DFT results

formula & symmetry & method & magnetic moment [μB per formula unit] \\
\hline
VFeRu$_{2}$ & #225 & r2SCAN & 4.69 \\
FeCoPt$_{2}$ & #44 & r²SCAN+rVV10 & 5.93 \\
GaZrSe$_{3}$ & #156 & r²SCAN+rVV10 & 0.00 \\
Pt$_{2}$Ag$_{2}$Be & #194 & r2SCAN & 0.00 \\